DFT results

Compound & Space group & Functional & Total magnetic moment [μB per formula unit] \\
\hline
tetragonal FeNi$_{5}$P & P4/mmm, tetragonal & r²SCAN & 0.00 \\
tetragonal U$_{2}$GeN$_{2}$ & I4/mmm, tetragonal & GGA-PBE & 2.04 \\